Task: estimate the DFT (r2SCAN) result for tetragonal F4 O3 Se1 Y4 (space group I4mm, no. 107).
Answer: volume of the conventional unit cell 323.5 Å³ and number of atoms in the cell 24

Task: estimate the r2SCAN+rVV10 result for orthorhombic I2 O2 Pb3 (space group Pnma, no. 62).
Answer: volume of the conventional unit cell 796.6 Å³ and number of formula units Z 4